* monoclinic Sb₂OTe₂ (C2/m, monoclinic): r²SCAN+SOC (remark: The undoped crystal's own electrons and holes change the coefficient by 10 μV/K or more up to 10¹⁹ per cm³ at 300 K, up to 10²⁰ at 600 K and up to 10²⁰ at 900 K, and the second set's often at heavier doping and lower temperature too. Those values, of which some even have their sign reversed, hang on the gap, and on giving electrons and holes the same relaxation time. r2SCAN usually makes a gap too narrow. HSE06 gives these bands a gap of 0.35 eV) relaxation-time-normalized electrical conductivity of the undoped crystal along its most conductive axis at 300 K 0.36 ×10¹⁸ per Ω m s, relaxation-time-normalized electrical conductivity of the undoped crystal along its most conductive axis at 600 K 5.6 ×10¹⁸ per Ω m s, relaxation-time-normalized electrical conductivity of the undoped crystal along its most conductive axis at 900 K 16 ×10¹⁸ per Ω m s, undoped electrical conductivity over relaxation time along the second principal axis at 300 K 0.13 ×10¹⁸ per Ω m s, undoped electrical conductivity over relaxation time along the second principal axis at 600 K 1.7 ×10¹⁸ per Ω m s, undoped electrical conductivity over relaxation time along the second principal axis at 900 K 4.0 ×10¹⁸ per Ω m s
* monoclinic Y₃NTe₃ (P2₁/c, monoclinic): HSE06+SOC electrical conductivity per relaxation time σ/τ of the undoped material at 900 K 0.00026 ×10¹⁸ per Ω m s
* monoclinic Ge₄Te₃S (P2/c, monoclinic): r²SCAN+SOC (remark: The undoped crystal's own electrons and holes change the coefficient by 10 μV/K or more up to 10¹⁸ per cm³ at 600 K and up to 10¹⁹ at 900 K, and the second set's often at heavier doping and lower temperature too. Those values hang on the gap, and on giving electrons and holes the same relaxation time. r2SCAN usually makes a gap too narrow. HSE06 gives these bands a gap of 0.65 eV) electrical conductivity per relaxation time σ/τ of the undoped material at 300 K 0.0015 ×10¹⁸ per Ω m s, electrical conductivity per relaxation time σ/τ of the undoped material at 600 K 0.23 ×10¹⁸ per Ω m s, electrical conductivity per relaxation time σ/τ of the undoped material at 900 K 1.9 ×10¹⁸ per Ω m s
* tetragonal SnMg₂SiAs₄ (I-4, tetragonal): r²SCAN+SOC electrical conductivity per relaxation time σ/τ of the undoped material at 900 K 0.00047 ×10¹⁸ per Ω m s